First-principles data

r²SCAN predicts that Lu2Ta2O7 (Fd-3m) has an atomic volume of 11.9 Å^3/atom. r²SCAN with spin–orbit coupling gives electrons in Ba2WO3F4 (Cc) a thermoelectric power (TEP) at 900 K with doping of 1e+18 per cubic centimetre of -773 uV/K, a thermoelectric power (TEP) at 900 K with doping of 1e+19 per cubic centimetre of -575 uV/K, a thermoelectric power (TEP) at 900 K with doping of 1e+20 per cubic centimetre of -376 uV/K and a thermoelectric power (TEP) at 900 K with doping of 1e+21 per cubic centimetre of -172 uV/K.